Simulation summary

[r2SCAN+D4] Y2CdSeS3 [R-3m]: mean atomic volume = 26.0 Å³/atom
[MACE-MPA-0 (machine-learned potential)] MoWTe4 [Pmn21], 2D form, thickness 1 layer (remark: doubtful: it includes the strain energy of another functional's geometry): cleaving energy = -0.06 J/m²